Simulation summary

We ran DFT (r2SCAN) on UO3 (uranium trioxide) (space group C2/c) and found that its ΔHf is -3.2 eV per atom. In experiments on UO3 (γ), the formation enthalpy is -292.4 kcal/mol (298 K, solution calorimetry).
When Cs2CuSe2O8 (space group P-1) is calculated with r2SCAN+U, the ΔHf is -1.3 eV per atom.
We ran r2SCAN+D4 on BiVO4 (space group P21/m) and found that its ΔHf is -2.1 eV per atom.
We ran PET-OMAD-S (machine-learned potential) on MgLiKS2 (space group I-4m2) and found that its ΔHf is -1.4 eV per atom.
We ran r2SCAN+D3(BJ)+SOC on HfAg3F7 (space group Cm) (remark: doubtful: it includes the strain energy of another functional's geometry) and found that its ΔHf is -2.5 eV per atom.
When Zn2Ag3F7 (space group I4/mmm) is calculated with DFT (r2SCAN), the ΔHf is -1.8 eV per atom.
When Dy2Cr2C3 (space group C2/m) is calculated with DFT (r2SCAN), the ΔHf is -0.4 eV per atom.